First-principles data

Crystal, Symmetry, Method, Remark, Result
trigonal ZrMoN2, #164, DFT (PBE), -, volume of the conventional unit cell 44.66 Å³; number of formula units Z 1
hexagonal Ti3Pd2PtIn3, #189, HISS, doubtful, unit cell volume (9 atoms) 160.6 Å³; volume per atom 17.85 Å³
LaBiSc2O6, P-3m1, SevenNet-0 (machine-learned potential), -, conventional cell volume (Z = 1) 151.4 Å³; volume per atom 15.14 Å³
rhombohedral CuMoF6, #148, DFT (PBEsol), -, "unit cell volume (hexagonal axes, 24 atoms) 313.3 Å³; volume per atom 13.05 Å³"
orthorhombic Ag3Cu3Sn2, #25, DFT-LDA, -, cell volume 124.6 Å³; number of atoms in the cell 8; volume per atom 15.57 Å³
tetragonal CrAl3, #139, r2SCAN+rVV10, not the ground state, cell volume (8 atoms) 115.7 Å³; volume per atom 14.46 Å³
3R-ZrCl2, -, vdW-DF3-opt2, -, "volume of the conventional unit cell (hexagonal axes, Z = 3) 189.9 Å³"
Sc3CuRh2Ga3, P-62m, DFT (PBEsol), -, conventional cell volume (9 atoms) 144.5 Å³; volume per atom 16.05 Å³